Q: What does LDA give for HfMoN2 (P-3m1)?
A: The volume of the unit cell (Z = 1) is 41.75 Å³.

Q: What does HSE give for CaGeN2 (P3m1, trigonal)?
A: The volume of the unit cell (4 atoms) is 52.92 Å³.

Task: estimate the r²SCAN result for Ge2Ir2Y (I4/mmm, tetragonal).
Answer: volume of the unit cell (10 atoms) 175.3 Å³

Q: What does rVV10 give for HfSH2 (R-3m)?
A: The volume of the unit cell (hexagonal axes) is 291.8 Å³ and the number of atoms in the cell is 24.

Task: estimate the TPSS result for NaCl-type lithium iodide.
Answer: volume of the unit cell (Z = 4) 208.0 Å³ and volume per atom 25.99 Å³

Q: What does PET-OMAD-S (machine-learned potential) give for AsLa4PSe2 (C2, monoclinic)?
A: The volume of the unit cell (Z = 4) is 888.5 Å³ and the volume per atom is 27.77 Å³.

Q: What does PET-OMAD-S (machine-learned potential) give for Sn2Pb3Ge5 (R3m)?
A: The volume of the unit cell (hexagonal axes, Z = 3) is 912.5 Å³.

Q: What does r²SCAN give for CsO4ScSn (C2/m, monoclinic)?
A: The volume of the unit cell is 498.4 Å³, the number of formula units Z is 4 and the volume per atom is 17.80 Å³.

Task: estimate the WC result for Cs5Sr2As3 (I4/mmm).
Answer: volume of the unit cell 785.0 Å³ and number of atoms in the cell 20

Q: What does GGA-PBE give for C2GaTa (P3m1, trigonal)?
A: The volume of the unit cell is 165.9 Å³ and the number of atoms in the cell is 12.

Task: estimate the optB86b-vdW result for PI3·H2O (Cm).
Answer: volume of the unit cell 364.1 Å³, number of atoms in the cell 14 and volume per atom 26.01 Å³

Task: estimate the r²SCAN result for GeMo3Nb3Sn (R3, rhombohedral).
Answer: volume of the unit cell (hexagonal axes) 401.3 Å³, number of atoms in the cell 24 and volume per atom 16.72 Å³

Q: What does r2SCANh give for Nd2O3 (Ia-3)?
A: The volume of the unit cell (Z = 16) is 1377 Å³.

Task: estimate the EAM (force field) result for Mo4NiW (P3m1, trigonal).
Answer: volume of the unit cell 99.16 Å³ and number of formula units Z 1

Q: What does r²SCAN give for GeYZn (P63/mmc, hexagonal)?
A: The volume of the unit cell (6 atoms) is 121.2 Å³.

Q: What does GGA-PBE give for WTa3N2 (Imm2)?
A: The volume of the unit cell (Z = 2) is 156.2 Å³.